Simulation summary

DFT-r2SCAN gives an a-SiO2/largely crystalline HfO2 stack with a dipole layer of 75% Na/25% Li oxide (remark: a learned potential made the glass) a ΔVt of -1.454 V, a thickness increment Δt of 1.380 Å and an E_form per cation w.r.t. crystalline oxide of -1.105 eV. DFT-r2SCAN predicts that amorphous SiO2/largely crystalline HfO2 with an oxide layer of B, at 3.6×10¹⁴ cations/cm² (remark: a learned potential made the glass; this method failed its lab check) has a ΔVt of -0.098 V, a thickness increment Δt of 1.155 Å and an E_form per cation w.r.t. crystalline oxide of 0.160 eV. DFT-r2SCAN gives an a-SiO2/largely crystalline HfO2 stack with a dipole layer of 75% Ge/25% B oxide (remark: a learned potential made the glass) a ΔVt of -0.161 V, a thickness increment Δt of 2.559 Å and an E_form per cation w.r.t. crystalline oxide of 0.318 eV. DFT-r2SCAN gives amorphous SiO2/largely crystalline HfO2 with an oxide layer of 50% Ta and 50% Tl (remark: a learned potential made the glass) a ΔVt of -0.627 V, a thickness increment Δt of 2.974 Å and an E_form per cation w.r.t. crystalline oxide of -0.456 eV. DFT-r2SCAN gives amorphous SiO2/largely crystalline HfO2 with an oxide layer of 50% La and 50% Sr (remark: a learned potential made the glass) a ΔVt of -0.976 V, a thickness increment Δt of 2.746 Å and an E_form per cation w.r.t. crystalline oxide of -0.782 eV. DFT-r2SCAN predicts that the amorphous-SiO2/mostly crystalline HfO2 interface with an oxide layer of Tb at a dose of 10.9×10¹⁴ cations per cm² (remark: a learned potential made the glass; this method failed its lab check) has a ΔVt of -0.633 V, a thickness increment Δt of 3.884 Å and an E_form per cation w.r.t. crystalline oxide of -0.048 eV. DFT-r2SCAN gives the amorphous-SiO2/mostly crystalline HfO2 interface with an oxide layer of Ge and Rb in a 50:50 ratio at a dose of 3.6×10¹⁴ cations per cm² (remark: a learned potential made the glass; this method failed its lab check) a ΔVt of -0.811 V, a thickness increment Δt of 1.475 Å and an E_form per cation w.r.t. crystalline oxide of -1.129 eV.